Calculations on a substitutional Ta impurity at the Ti site in barium pentatitanate [P2₁/c] (at (0.48, 0.51, 0.73), Wyckoff 4e, for the growth condition that minimizes the defect's E_f) with r2SCAN with HSE06 band edges (remark: further charges may be stable) yield a formation energy (E_F = E_g/2) of -1.40 eV.
Calculations on H in an interstitial position in germanium monosulfide [P2₁/m] (at the chemical potential limit most favorable to the defect) with r2SCAN+rVV10 with HSE06 band edges (remark: The perfect crystal gains by a distortion that a defect or a carrier set off in another calculation, so it is probably unstable at 0 K, and these numbers are for the undistorted form) yield an E_form at the VBM (q = +1) of 1.40 eV, an E_form at the VBM (q = 0) of 1.77 eV and an E_form at the VBM (q = -1) of 2.31 eV.
Calculations on Ag2 As1 O4 Tl1 [I4̄2m] with r2SCAN meta-GGA yield a theoretical min. direct gap (incl. SOC) of 2.06 eV.
With r2SCAN meta-GGA, we obtain for Ca1 Ir1 Pd1 Sn2 [P4/nmm] a reflectivity at 450 nm of 43 %, a reflectivity at 550 nm of 56 %, a reflectivity at 633 nm of 65 % and a reflectivity at 650 nm of 67 %.
Calculations on TiAtCl2 [Amm2] with r2SCAN+U+rVV10 yield a heat of formation of -1.4 eV atom⁻¹.
With r2SCAN+rVV10, we obtain for C₄H₆N₂O [C2/c] an oxygen electric field gradient (V_zz) of 15.7 ×10²¹ V/m², an O quadrupolar asymmetry parameter η_Q of 0.86, an absolute value of eQV_zz/h at the oxygen nucleus of 9.70 MHz and a position of the highest-frequency peak in the oxygen NQR spectrum of 2.62 MHz.
With r2SCAN+rVV10, we obtain for C₂₀H₁₈F₄N₂NiO₆ [P1̄] a H–O nearest-neighbor distance of 1.00 Å, a H–C nearest-neighbor distance of 1.08 Å, a C–O nearest-neighbor distance of 1.24 Å, a C–F nearest-neighbor distance of 1.34 Å, a N–C nearest-neighbor distance of 1.34 Å and a smallest carbon–carbon separation d_min of 1.38 Å.
With r2SCAN+U, we obtain for Sr3TiTa2O9 [C2/m] a heat of formation of -3.3 eV atom⁻¹.
With r2SCAN meta-GGA, we obtain for Pd2 Pt3 W1 [Cmmm] a real part of the relative permittivity at 633 nm of 4.8 and an Im(ε) at 633 nm of 45.
Calculations on monolayer Bi₂Te₃ supported on In(001) with r2SCAN+rVV10 yield a W_ad (unrelaxed) of 0.435 J m-2, a vertical separation d_z at the interface of 3.10 Å, a contact work function of 3.98 eV and a change in vacuum level upon adsorption of the 2D material of 0.270 eV.
Calculations on a cubic ZnAl₂O₄(110)/cubic GaN(110) junction with r2SCAN+rVV10 yield a work of separation of 1.84 J m-2, a shortest distance across the interface of 1.85 Å and an interface dipole potential step ΔV of -0.357 eV.
With HSEsol, we obtain for Ag3 P6 Sn5 [I4̄3m] a total magnetic moment per atom of 0.0 μB per atom.
Experiment gives FeSi2 (β, Cmce) a smallest direct gap of 0.87 eV (298 K, optical measurements). Calculations on iron disilicide [Pnma] with HSE06 hybrid DFT yield a theoretical smallest direct gap of 1.28 eV.
When MoO3 (Pnma) is measured, the surface ionisation energy is 9.5 eV and the surface electron affinity is 6.4 eV. With r2SCAN meta-GGA, we obtain for the (010) surface of molybdenum(VI) oxide [Ama2] a surface ionization energy (IE) calculated with a semilocal XC functional of 8.76 eV and a surface semi-local DFT electron affinity (EA) of 6.94 eV.
Calculations on O26 Si4 Sr3 Ta6 [P6̄2m] with HSE06 hybrid DFT yield a theoretical smallest direct gap of 4.75 eV, a theoretical band-gap energy (incl. SOC) of 4.72 eV and a theoretical min. direct gap (incl. SOC) of 4.72 eV.
With DFT (PBEsol), we obtain for Mo2AuC [R-3m] a wavenumber of the lowest-lying optical phonon at the Brillouin zone centre (negative if imaginary) of 68.97 1/cm, a 300 K lattice-scattering resistivity in the basal plane of 34.03 μΩ·cm, a phonon-limited electrical resistivity ρ_c at 300 K of 27.20 μΩ·cm, an EPC constant λ of 0.631 and an electron mean free path (EMFP) at 300 K of 3.360 nm.
Calculations on Sr2RhCu3 [Fmmm] with r2SCAN meta-GGA yield a smallest copper–copper separation d_min of 2.40 Å, a Rh–Cu nearest-neighbor distance of 2.43 Å, a Sr–Rh nearest-neighbor distance of 3.20 Å and a Sr–Cu nearest-neighbor distance of 3.23 Å.
Calculations on Ir6 S3 Te1 [R3] with PET-OMAD-S (machine-learned potential) yield a heat of formation of 0.2 eV atom⁻¹.
Calculations on C₂₀H₂₆N₄ [P1̄] with r2SCAN+rVV10 yield an E_hull of 154 meV per atom, a cohesive energy per atom of 4.73 eV atom⁻¹ and a density ρ of 1.28 g/cc.
With r2SCAN meta-GGA, we obtain for As1 Bi1 O5 Sr1 [P1̄] a F_vib(50 K) of 62 meV per atom, a F_vib(100 K) of 59 meV per atom, a F_vib(200 K) of 46 meV per atom, a F_vib(298 K) of 25 meV per atom, a F_vib(600 K) of -76 meV per atom and a F_vib(1000 K) of -265 meV per atom.
With r2SCAN meta-GGA, we obtain for the (221) surface of B2 Nb1 Ta2 [Cmmm] an E_surf of 3.2 J m-2.
With HSE06 hybrid DFT, we obtain for glassy 47.1La₂O₃·52.9SiO₂ (remark: a learned potential made the glass) a theoretical band gap including tail states of 5.501 eV.
With r2SCAN meta-GGA, we obtain for Ag5 Sb4 [I4/mmm] an Ag 4d PDOS at E_F (states/eV/Ag atom) of 0.043, a Sb 5s PDOS at E_F (states/eV/Sb atom) of 0.033 and a Sb 5p PDOS at E_F (states/eV/Sb atom) of 0.45.
With r2SCAN+rVV10, we obtain for a tetragonal Cu₂ZnGeS₄(001)/cubic KBr(100) junction a work of separation of 0.319 J m-2, a shortest distance across the interface of 2.45 Å and an interface dipole potential step ΔV of 0.869 eV.